Calculated properties

Within r2SCAN+rVV10, 1L-ZrS$_{3}$ contacted by TaN(110) (remark: the sheet didn't stay whole) is found to have an unrelaxed separation energy per unit area of 7.01 J/m^2, an interlayer distance of 2.45 Å, a WF of the contact of 4.34 eV and a shift of the vacuum level caused by the 2D overlayer of 0.196 eV.
Within r2SCAN+rVV10, 1L-PdSe$_{2}$ contacted by 1T-TaSe$_{2}$ is found to have an unrelaxed separation energy per unit area of 0.289 J/m^2, an interlayer distance of 3.14 Å and a WF of the contact of 4.85 eV.
1L-Sb$_{2}$Te$_{3}$ contacted by Ti$_{3}$C$_{2}$Cl$_{2}$ was studied in r2SCAN+rVV10, where its unrelaxed separation energy per unit area equals 0.232 J/m^2, its interlayer distance equals 3.542 Å, its WF of the contact equals 4.527 eV and its shift of the vacuum level caused by the 2D overlayer equals 0.050 eV.
Within r2SCAN+rVV10, monolayer WSSe (Se side down) on Bi(01-12) is found to have an unrelaxed separation energy per unit area of 0.336 J/m^2, a WF of the contact of 4.207 eV and a shift of the vacuum level caused by the 2D overlayer of 0.726 eV.